Calculated properties

Cu2Fe2TeO6 (space group C2/m) | HSE | conventional cell volume: 259.5 Å³ | number of atoms in the cell: 22